Task: estimate the Eliashberg theory (on r²SCAN's linear response, with PBEsol's spin-orbit correction) result for intermetallic Nb$_9$AuIn (I4mm, tetragonal) (spin-orbit: if heavy).
Answer: superconducting transition temperature from isotropic Eliashberg theory 6.8 K, r2SCAN superconducting critical temperature from the anisotropic Eliashberg equations with any spin–orbit coupling (SOC) correction applied 6.9 K, total EPC strength 0.94, logarithmic average phonon frequency ω$_{log}$ in r2SCAN, including any spin-orbit correction 11.4 meV, Sommerfeld coefficient γ (r2SCAN, SOC-corrected where applicable) 42.20 mJ/(mol K²) and clean-limit London penetration depth (r2SCAN, with any spin-orbit correction) 59 nm

Task: estimate the Eliashberg theory (on r²SCAN's linear response, with PBEsol's spin-orbit correction) result for the lanthanum gold silicide La$_2$AuSi$_3$ (P$\bar{6}$m2, hexagonal) (spin-orbit: if heavy).
Answer: superconducting transition temperature from isotropic Eliashberg theory 4.6 K, r2SCAN superconducting critical temperature from the anisotropic Eliashberg equations with any spin–orbit coupling (SOC) correction applied 6.2 K, total EPC strength 0.67, logarithmic average phonon frequency ω$_{log}$ in r2SCAN, including any spin-orbit correction 19.0 meV, Sommerfeld coefficient γ (r2SCAN, SOC-corrected where applicable) 13.26 mJ/(mol K²) and clean-limit London penetration depth (r2SCAN, with any spin-orbit correction) 66 nm

Task: estimate the isotropic Eliashberg theory in r²SCAN result for LiSc2O3 (C2/m) (spin-orbit: if heavy).
Answer: superconducting transition temperature from isotropic Eliashberg theory 12.7 K

Task: estimate the isotropic Eliashberg theory in r²SCAN result for Sc2Rh6B (Fm-3m).
Answer: superconducting transition temperature from isotropic Eliashberg theory 0.0 K

Q: What does isotropic Eliashberg theory in PBEsol give for the vanadium ruthenium silicide V$_2$RuSi (Ama2, orthorhombic)?
A: The superconducting transition temperature from isotropic Eliashberg theory is 0.3 K.